formula  space group  system  method  remark  substitution energy E_sub [eV]
orthorhombic Rb2Cu2HfTe4  C222  Sb_Te, 1 in 16  r2SCAN meta-GGA  -  1.69
tetragonal ordered Cd0.25Hg0.75Te  P-4m2  Au_Hg (site 2 of 2), 1 in 12  DFT-LDA  doubtful: it includes the strain energy of another functional's geometry  1.08
Hf8CN4  R-3m  O substituting for N (site 2 of 2), 1 in 8  r2SCAN meta-GGA  -  -0.92
monoclinic ordered MoAs0.75P0.25  Pm  Si_As (site 1 of 3), 1 in 12  BEEF-vdW  doubtful: it includes the strain energy of another functional's geometry  -0.18